[hybrid DFT (HSE06)] amorphous TiO2, interstitial Au, mean over sites (remark: this method failed its lab check; a learned potential made the glass; only 1 of 6 sites gave a value): U_eff (q = +1) = 2.34 eV, U_eff (q = 0) = -0.53 eV
[hybrid DFT (HSE06)] a-La₂Hf₂O₇, Cl_{O} center, mean over sites (remark: this method failed its lab check; a learned potential made the glass; only 1 of 6 sites gave a value): U_eff (q = 0) = -0.22 eV
[hybrid DFT (HSE06)] a-Hf₂Si₂N₂O₅, Mn_{Si} center, mean over sites (remark: this method failed its lab check in oxides; a learned potential made the glass; only 3 of 6 sites gave a value): U_eff (q = 0) = 0.59 eV
[hybrid DFT (HSE06)] a-ZrO₂, Se_{O} center, mean over sites (remark: this method failed its lab check; a learned potential made the glass; only 3 of 6 sites gave a value): U_eff (q = 0) = 2.60 eV